Computed values

r²SCAN run on TbFeSi2 (#11) finished: volume of the conventional unit cell = 130.6 Å³, number of formula units Z = 2
GGA-PBEsol run on CsRbBrI (#139) finished: volume of the conventional unit cell = 640.5 Å³, number of formula units Z = 4
rVV10 run on MgGe2PbO5 (#156) finished: volume of the conventional unit cell = 135.9 Å³, number of atoms in the cell = 9
PET-OMAD-S (machine-learned potential) run on Al3PSb2 (#156) finished: volume of the conventional unit cell (12 atoms) = 311.8 Å³, volume per atom = 25.98 Å³